Calculated properties

When rock-salt CaS (Fm-3m) is calculated with GW (G₀W₀@r²SCAN), the theoretical Eg is 4.45 eV. When it is measured, the band gap is 4.43 eV (NaCl type, single crystal, 2 K, indirect, X conduction band to Gamma valence band).
When a C_N center (site 1 of 3) in rhombohedral N5Sc4Y (R-3m) (substituted fraction x = 1/15) is calculated with DFT-r2SCAN, the a-axis length is 3.250 Å, the lattice constant c is 39.97 Å, the average of the 6 shortest interatomic distances from the doping site is 2.365 Å and the ΔV/V (per-atom volumes) is 0.788 %.
We ran r²SCAN+rVV10 on tetragonal BiIn2 (I4/mmm) and found that its Vzz(In) is -1.55 ×10²¹ V/m², its EFG asymmetry parameter η at the In site is 0.00, its magnitude of CQ(In) is 28.8 MHz, its highest ν_NQR(In) is 4.81 MHz, its Vzz(Bi) is 19.4 ×10²¹ V/m² and its EFG asymmetry parameter η at the Bi site is 0.00.
When příbramite (CuSbSe2) (Pnma) is calculated with DFT-HSE06, the theoretical smallest direct band-gap energy Eg,dir is 1.08 eV and the theoretical SOC-corrected band gap is 0.82 eV. Experimentally, it has a band gap of 1.09 eV (approximate value).